Computed values

Formula; Space group; Method; Remark; Total spin moment [μB per formula unit]
MgCa₁₄Ba; No. 38; r2SCAN; -; 0.37
NaCu31O48; R3; r2SCAN+U; -; 0.00
Mn₃Y₂P₄; No. 166; r2SCAN+rVV10; -; 0.00
MnTe2; Cmce; HSE06; another spin order may be lower; 3.15